Computed values

r2SCAN run on strontium/boron phosphide (110) Schottky junction finished: interface energy = -0.10 J/m²
DD-r2SCANH with spin-orbit coupling run on orthorhombic Ba3AlAs3 (Cmce) finished: calculated band gap = 1.5 eV
r2SCAN+rVV10 run on monoclinic NpSn2Cl8 (C2/m) finished: electron mass (at 23° from [10−1]) = 9.6 m_e, electron mass (along b) = 11 m_e, electron mass (at 12° from [101]) = 22 m_e
r2SCAN run on Ni3Sn-type cerium trialuminide finished: resistivity times mean free path along worst axis = 31.0 ×10⁻¹⁶ Ω m²